r2SCAN meta-GGA gives Pd2AgAu2 (5 1 1) (Cmmm) a work function of 5.07 eV.

r2SCAN meta-GGA predicts that Bi3Mg2Sb3O14 (R-3m) has a Bi 6s PDOS per atom integrated over occupied states of 1.9, a Bi 6s-band center vs. VBM (occupied states) of -8.19 eV, a Bi 6p PDOS per atom integrated over occupied states of 1.2, a Bi 6p-band center vs. VBM (occupied states) of -3.79 eV, a Sb 5s PDOS per atom integrated over occupied states of 0.7 and a Sb 5s-band center vs. VBM (occupied states) of -8.55 eV.

r2SCAN+rVV10 predicts that La4S3 (R-3m) has a volume-normalised absorption cross-section of a small spherical particle in water over 400–700 nm of 37 μm²/μm³ and a volume-normalised absorption cross-section of a small spherical particle in water over 700–1350 nm of 9.2 μm²/μm³.

r2SCAN meta-GGA predicts that VIrGa (Cmcm) has an average volume per atom of 13.8 Å³/atom.

r2SCAN+rVV10 shifted to the HSE06 gap predicts that Rb2SmHoTe4 (P2/m) has a n∞ of 2.48, an optical permittivity ε_opt of 6.17, an index of refraction at 589 nm of 2.80, a birefringence in the long-wavelength limit of 0.162, a refractive-index anisotropy at 589 nm of 0.303 and a threshold energy for direct absorption of 1 per micrometer of 2.74 eV.

HSE06 hybrid DFT predicts that La4Rh4O11 (Pm) has a calculated minimum direct band gap of 0.52 eV, a calculated energy gap including spin-orbit interaction of 0.48 eV and a calculated minimum direct band gap with spin-orbit coupling of 0.52 eV.

optB86b-vdW gives Cu2MgSnTe4 (I-42m) a calculated E_gap of 0.00 eV.

r2SCAN+rVV10 predicts that Rb3Fe2S4 (Pnma) has a S a-axis RMS displacement at 298 K of 0.125 Å, an rms displacement of S along the b axis at 298 K of 0.120 Å and a root mean square atomic displacement (S, ∥ c, 298 K) of 0.126 Å.

r2SCAN meta-GGA gives Rb2TlBiO4 (I-4) a Vzz(O) of 8.85 ×10²¹ V/m², a quadrupole asymmetry parameter for oxygen of 0.26, an unsigned quadrupole coupling constant (QCC) of O of 5.48 MHz and a max. NQR freq. (O) of 1.62 MHz.

r2SCAN meta-GGA predicts that ErS2 (P2_1/c) (remark: 4f levels left out) has a band gap pressure coefficient of -54.2 meV/GPa, a calculated volume deformation potential of the band gap aV of 4.84 eV, a calculated dE_g^dir/d ln V of 3.67 eV and a bulk modulus B of 89.1 GPa.

r2SCAN+rVV10 predicts that Rb2AgBrCl6 (I4/mmm) has a Vzz(Rb) of 1.08 ×10²¹ V/m², a quadrupole asymmetry parameter for rubidium of 0.00, an unsigned quadrupole coupling constant (QCC) of Rb of 3.49 MHz, a max. NQR freq. (Rb) of 1.75 MHz, a Vzz(Ag) of -10.2 ×10²¹ V/m² and a quadrupole asymmetry parameter for silver of 0.00.

r2SCAN+SOC predicts that negative charge carriers (e⁻) in Ca2AgSi3 (Fmmm) (remark: The undoped crystal's own electrons and holes change the coefficient by 10 μV/K or more up to 10²⁰ per cm³ at 300 K, up to 10²¹ at 600 K and up to 10²¹ at 900 K, and the second set's often at heavier doping and lower temperature too. Those values hang on the overlap, and on giving electrons and holes the same relaxation time. r2SCAN can close a real gap. HSE06 gives these bands no gap) has a maximum S²σ/τ at 300 K of 0.98 ×10¹⁰ W/(m K² s), a maximum S²σ/τ at 600 K of 4.8 ×10¹⁰ W/(m K² s) and a maximum S²σ/τ at 900 K of 10 ×10¹⁰ W/(m K² s).

r2SCAN+rVV10 shifted to the HSE06 gap gives K3LaPr2Te6 (C2/m) a n∞ of 2.49, an optical permittivity ε_opt of 6.18, an index of refraction at 589 nm of 2.81, a birefringence in the long-wavelength limit of 0.173, a refractive-index anisotropy at 589 nm of 0.312 and a threshold energy for direct absorption of 1 per micrometer of 2.65 eV.

r2SCAN meta-GGA predicts that PdGeF6 (P-31c) (calculated at 600 K) has a lattice thermal conductivity κL of 3.0 W/m·K, a phonon thermal conductivity of the isotopically pure crystal of 3.0 W/m·K, a lattice thermal conductivity at a grain size of 100 nm of 2.4 W/m·K, a thermal diffusivity due to phonons of 0.94 mm²/s, a volumetric heat capacity at constant volume of 3.22 MJ/(m³ K) and a heat-capacity-weighted anharmonic linewidth-to-frequency ratio in percent of 5.1.

r2SCAN+rVV10 with HSE06 band edges predicts that the H_i defect in chalcopyrite CuGaTe2 (optimal growth conditions for forming the defect) has a formation energy in the +1 charge state with the Fermi level at the valence band maximum of 1.54 eV, a formation energy in the 0 charge state with the Fermi level at the valence band maximum of 2.28 eV, a formation energy in the -1 charge state with the Fermi level at the valence band maximum of 2.62 eV and a formation energy in the -2 charge state with the Fermi level at the valence band maximum of 4.43 eV.

r2SCAN shifted to the HSE06 gap gives CaYAl3O7 (P21) a refractive index at 589 nm in a direction 4° from the a axis of 1.72, a real part of the refractive index for E ∥ b at 589 nm of 1.73 and a principal refractive index at 589 nm (axis nearly normal to the ab plane) of 1.74.

r2SCAN+D4 predicts that SiTeS (P2_1/c) has a D_calc of 3.46 g/cm^3 and a decomposition energy ΔEd (compound minus competing phases) of 29 meV/atom.

r2SCAN with HSE06 band edges predicts that Ce on Zn's site in Zn3Mo2O9 (P21/m) (site 2a at 0 0 0) has a (+/2+) CTL above the VBM of 2.17 eV and a (+/2+) CTL below the CBM of 2.32 eV.

r2SCAN meta-GGA gives Ca2MgPt3Ga4 (P-4m2) a shortest Pt–Ga bond length of 2.48 Å, a shortest Mg–Ga bond length of 2.64 Å and a shortest Ca–Pt bond length of 3.18 Å.

SG4 predicts that orthorhombic BaSi2 (under biaxial strain of -1.6% in the (010) plane) has a strain energy of 3.164 meV/atom and a mean in-plane stress (negative in compression) of -1.158 GPa.

r2SCAN meta-GGA predicts that monoclinic K3Co(CN)6 has a stiffness coefficient c11 of 24.0 GPa, a stiffness coefficient c12 of 15.9 GPa, a stiffness coefficient c13 of 12.7 GPa, a stiffness coefficient c22 of 30.7 GPa, a stiffness coefficient c23 of 13.1 GPa and a stiffness coefficient c33 of 38.9 GPa.

DFT (PBEsol) gives CsRbLu2O4 (P-6m2) an average electron effective mass of 0.50 mₑ.

HSE06 hybrid DFT gives K2Cd(N3)4 (C2/m) a calculated minimum direct band gap of 4.18 eV and a calculated energy gap including spin-orbit interaction of 4.14 eV.

r2SCAN meta-GGA predicts that CaRhB4 (Cmmm) has an absorptive part ε2 of the interband dielectric function averaged from 800 to 2500 nm of 10.